Simulation summary

At the DFT (r2SCAN) level, monoclinic Ca2RhSnO6 in P21/c, monoclinic shows a calculated electronic band gap of 0.27 eV.